1. SnGeSe₃ (space group P-31m), Bi substitutional on Sn, substituted fraction x = 1/6: rev-vdW-DF2 density of states within about 0.4 eV of the Fermi energy 0.315 states/eV per atom
2. HfZnPd6 (space group P4/mmm): HSE06 calculated band-gap energy 0.00 eV
3. Ho2NiB4O10 (space group P21/c), at 600 K: r2SCAN+U median heat-carrier MFP 32 nm, median vg of heat-carrying phonons 3.7 km s⁻¹, median τph (heat carriers) 9.4 ps
4. In₃Te₄ (space group R-3m), Zn substitutional on In (site 1 of 2), substituted fraction x = 1/12: rVV10 substitutional energy 0.36 eV
5. hexagonal zirconium monophosphide (space group P6₃/mmc), Sc substitutional on Zr, 25% Sc-doped: r2SCAN a 3.710 Å, c-axis lattice parameter 12.61 Å, mean distance between the dopant and its 6 nearest neighbours 2.662 Å, relative variation of the volume per atom 0.471 %
6. CaTa2O6 (space group C2/m): G0W0+BSE ground-state direct-exciton binding energy 1.047 eV, lowest optically allowed excitonic transition energy 5.490 eV, RI at 589 nm (incl. excitons) 2.006
7. YMg₃Pd₄ (space group P4/mmm): r2SCAN (remark: metallic, and in good metals electrons carry most of the heat) ratio of bulk to shear moduli (K/G) 2.90, longitudinal wave velocity 4.53 km s⁻¹, shear-wave speed cs 2.20 km s⁻¹, average sound velocity 2.47 km s⁻¹, TD 285 K, lower limit of lattice thermal conductivity 0.74 W/(m K)
8. Sr₂ScTaO₆ (space group P4/mmm): PBEsol lowest zone-center optical phonon frequency (negative if imaginary) -138.3 cm^-1, mean electronic dielectric constant ε∞ 4.801, long-wavelength refractive index n∞ averaged over polarisation directions 2.191, optical anisotropy Δn (ne − no) 0.017